formula, space group, system, theory, remark, net magnetization [μ_B/atom]
Ba₂MgB₂O₆, No. 166, -, r2SCAN meta-GGA, -, 0.00
ScCuBa₂O₄, No. 123, -, r2SCAN meta-GGA, -, 0.00
Rb2Au2Cl5, P-1, -, rev-vdW-DF2, -, 0.00
SnCd₂Y, No. 123, -, r2SCAN meta-GGA, -, 0.00
Ba4Au3Tl, Im-3m, -, GGA-PBE, -, 0.00
skutterudite Fe₄CeP₁₂, -, -, r2SCAN meta-GGA, -, 0.00
Ba₂Si, No. 63, -, GGA-PBE, -, 0.00
ThU₆O₄₄S₈, No. 202, -, r2SCAN meta-GGA, -, 0.00
monoclinic WZnO₄, -, -, r2SCAN+rVV10, -, 0.00
HBO₂, No. 9, -, r2SCAN meta-GGA, -, 0.00
CaAsO2I, Cmcm, -, r2SCAN meta-GGA, -, 0.00
PdV2S4, I-4m2, -, r2SCAN meta-GGA, -, 0.00
SrZn2P2, P-3m1, -, r2SCANh, -, 0.00
ReBeB4, P-6m2, -, r2SCAN meta-GGA, -, 0.00
FeTaSe2Te2, P-6m2, -, DFT-LDA, -, 0.29
V₂PbO₆, No. 12, -, r2SCAN meta-GGA, -, 0.00
MoWOBr₃Cl₄, No. 1, -, r2SCAN+rVV10, -, 0.30
SrCsSbSe₄, No. 4, -, r2SCAN+rVV10, -, 0.00
Y2SiBr2, P-3m1, -, r2SCAN+rVV10, -, 0.00
Cr₂Ti₂MoN₅, No. 160, constrained to the ZrTi₂Cr₂N₅ lattice, GGA-PBEsol, -, 0.47
NaCl-type LaS, -, -, r2SCAN meta-GGA, -, 0.00
Sn₄ZnRu, No. 140, -, r2SCAN meta-GGA, -, 0.00
NbO₂Br, No. 8, -, r2SCAN+rVV10, -, 0.00
WCr₂AlO₈, No. 44, -, r2SCAN+U, the magnetic order is undecided, 0.42
Sr2LuRuO6, P21/c, -, GGA-PBE, -, 0.00
AlCuY, No. 189, -, r2SCAN meta-GGA, -, 0.00
NiMnO(AsO4), C2/c, -, PBE+U, -, 0.00
VPdTe, No. 119, -, r2SCAN meta-GGA, -, 0.00
VHfS₄, No. 12, "atomically thin sheet, 2-layer", r2SCAN meta-GGA, -, 0.17
CsNiO2, P-1, -, r2SCAN+U, -, 0.00
HgLuLiTe₃, No. 160, -, r2SCAN+rVV10, -, 0.00
Ni₄CuO₅, No. 5, -, r2SCAN meta-GGA, -, 0.00